AlAs₈Na₉Ti₃ [C2] / PBEsol / M_tot per f.u.: 0.00 μ_B
Ir₂NiTa [Cmcm] / r²SCAN / M_tot per f.u.: 0.65 μ_B